Simulation summary

crystal; space group; method; result
hP12-tungsten diboride; P63/mmc, #194; DFT (r2SCAN); "unit-cell volume 109.6 Å³; number of formula units Z 4"
AgGe2HgO6; C2/c, #15; DFT (r2SCAN); volume of the conventional unit cell (Z = 4) 556.8 Å³
pyrochlore Sc2Si2O7; Fd-3m; DFT (r2SCAN); "cell volume 800.8 Å³; number of formula units Z 8"
NbNi9Sn2; P4/mmm, #123; DFT (r2SCAN); "conventional cell volume 148.4 Å³; number of atoms in the cell 12"
ordered Sn0.5Si0.5O2; R-3m, #166; DFT (PBE); volume of the unit cell (hexagonal axes, 36 atoms) 821.2 Å³
AlLu3O6; Pm, #6; SevenNet-l3i5 (machine-learned potential); "cell volume 130.5 Å³; number of formula units Z 1; volume per atom 13.05 Å³"
K2O7Zn6; P42/mnm, #136; MACE-MPA-0 (machine-learned potential); "conventional cell volume 413.6 Å³; number of formula units Z 2; volume per atom 13.79 Å³"
Al5Eu3Gd2; Pmmn, #59; PBE+U; "unit cell volume 531.6 Å³; number of formula units Z 2; volume per atom 26.58 Å³"